r²SCAN gives orthorhombic ordered Ba$_{0.5}$Sr$_{0.5}$Ag [Amm2] an interband imaginary permittivity ε″ at 0.5 eV of 41, an interband imaginary permittivity ε″ at 0.75 eV of 41, an interband imaginary permittivity ε″ at 1 eV of 23, an interband imaginary permittivity ε″ at 1.25 eV of 17, an interband imaginary permittivity ε″ at 1.5 eV of 13 and an interband imaginary permittivity ε″ at 2 eV of 8.5.
r2SCAN with HSE06 band edges predicts that H at an interstitial site in orthorhombic Ca$_4$PdN$_2$ [Cmcm] (growth conditions most conducive to defect formation) (remark: further charges may be stable) has an E$_f$(q = +1, E$_F$ = E$_{VBM}$) of -0.23 eV and an E$_f$(q = -1, E$_F$ = E$_{VBM}$) of 1.58 eV.
HSE06 gives Cd5ZnSSe5 [R3] (+0.5% biaxial strain in the (0001) plane) a lattice parameter along the a axis of 7.423 Å, a lattice constant c of 20.76 Å, a calculated density of 5.302 g/cc, a mean NN distance of 2.540 Å, a shortest bond length from Cd to its first coordination sphere of 2.543 Å and a distance from cadmium to the furthest atom in its first coordination sphere of 2.673 Å.
r2SCAN+rVV10 gives cubic nickel monoaluminide (110) on hexagonal magnesium(0001) a work of interfacial separation of 2.07 J/m^2, a closest atomic contact across the interface of 2.49 Å and a work function difference (NiAl minus Mg) of 1.02 eV.